{"formula": "Mg2Sc2Zr2N3", "sg": "P-3m1", "xc": "r²SCAN", "remark": "the magnetic order is undecided", "net magnetic moment [μB/formula unit]": 0.60}
{"formula": "Ti4Ni2O", "sg": "Fd-3m", "xc": "r2SCAN+D4", "net magnetic moment [μB/formula unit]": 2.80}
{"formula": "YScSiO5", "sg": "C2/c", "xc": "HSE", "net magnetic moment [μB/formula unit]": 0.00}
{"formula": "Sr3Sc4O9", "sg": "R3", "xc": "HSE", "net magnetic moment [μB/formula unit]": 0.00}